Calculated properties

Compound; Symmetry; Method; Calculated optical energy gap from BSE on top of G0W0 [eV]; Lowest G₀W₀-BSE excitation energy at Q = 0 [eV]; Calculated binding energy of the exciton associated with the optical gap [eV]
KLiS2O7; P-1; G0W0 with the Bethe-Salpeter equation (from r2SCAN); 8.09; 8.09; 1.72